Simulation summary

1. a-B0.478C0.076N0.446:H (8 at.% H, density 2.928 g/cm³): r2SCAN+rVV10 (remark: a learned potential made the glass; the glass is under strong stress) harmonic lattice specific heat CV at 100 K 0.0997 J/(g K), harmonic lattice specific heat CV at 150 K 0.249 J/(g K), harmonic lattice specific heat CV at 200 K 0.431 J/(g K), harmonic lattice specific heat CV at 250 K 0.622 J/(g K), harmonic lattice specific heat CV at 300 K 0.805 J/(g K), harmonic lattice specific heat CV at 400 K 1.12 J/(g K)
2. amorphous Hf74Si18Mg8 oxide: r2SCAN+rVV10 (remark: a learned potential made the glass) harmonic lattice specific heat CV at 100 K 0.128 J/(g K), harmonic lattice specific heat CV at 150 K 0.192 J/(g K), harmonic lattice specific heat CV at 200 K 0.243 J/(g K), harmonic lattice specific heat CV at 250 K 0.282 J/(g K), harmonic lattice specific heat CV at 300 K 0.311 J/(g K), harmonic lattice specific heat CV at 400 K 0.351 J/(g K)
3. amorphous Hf53Al27Si20 oxide: r2SCAN+rVV10 (remark: a learned potential made the glass) harmonic lattice specific heat CV at 500 K 0.444 J/(g K), harmonic lattice specific heat CV at 600 K 0.464 J/(g K)
4. a-Ge–Se (37 at.% Ge and 63 at.% Se): r2SCAN+rVV10 (remark: a learned potential made the glass) harmonic lattice specific heat CV at 500 K 0.319 J/(g K), harmonic lattice specific heat CV at 600 K 0.321 J/(g K)
5. a-Si–Se (11 at.% Si and 89 at.% Se): r2SCAN+rVV10 (remark: a learned potential made the glass) harmonic lattice specific heat CV at 100 K 0.229 J/(g K), harmonic lattice specific heat CV at 150 K 0.271 J/(g K), harmonic lattice specific heat CV at 200 K 0.295 J/(g K), harmonic lattice specific heat CV at 250 K 0.309 J/(g K), harmonic lattice specific heat CV at 300 K 0.317 J/(g K), harmonic lattice specific heat CV at 400 K 0.326 J/(g K)
6. Co–Mo–Sc metallic glass (74 at.% Co, 13 at.% Mo and 13 at.% Sc): DFT-r2SCAN (remark: a learned potential made the glass) harmonic lattice specific heat CV at 100 K 0.234 J/(g K), harmonic lattice specific heat CV at 150 K 0.308 J/(g K), harmonic lattice specific heat CV at 200 K 0.344 J/(g K), harmonic lattice specific heat CV at 250 K 0.363 J/(g K), harmonic lattice specific heat CV at 300 K 0.375 J/(g K), harmonic lattice specific heat CV at 400 K 0.386 J/(g K)
7. a-Ge–Si–Te (17 at.% Ge, 41 at.% Si and 42 at.% Te): r2SCAN+rVV10 (remark: a learned potential made the glass) harmonic lattice specific heat CV at 100 K 0.191 J/(g K), harmonic lattice specific heat CV at 150 K 0.236 J/(g K), harmonic lattice specific heat CV at 200 K 0.263 J/(g K), harmonic lattice specific heat CV at 250 K 0.281 J/(g K), harmonic lattice specific heat CV at 300 K 0.291 J/(g K), harmonic lattice specific heat CV at 400 K 0.304 J/(g K)
8. W–Nb metallic glass (64 at.% W and 36 at.% Nb): DFT-r2SCAN (remark: a learned potential made the glass; some cells are partly ordered) harmonic lattice specific heat CV at 100 K 0.115 J/(g K), harmonic lattice specific heat CV at 150 K 0.139 J/(g K), harmonic lattice specific heat CV at 200 K 0.149 J/(g K), harmonic lattice specific heat CV at 250 K 0.155 J/(g K), harmonic lattice specific heat CV at 300 K 0.158 J/(g K), harmonic lattice specific heat CV at 400 K 0.161 J/(g K)